Calculated properties

formula; symmetry; functional; conventional cell volume [Å³]; number of atoms in the cell
Be2Li2PAs; P-6m2; vdW-DF-cx; 88.69; 6
CeCo3B2; P6/mmm; optB88-vdW; 66.54; 6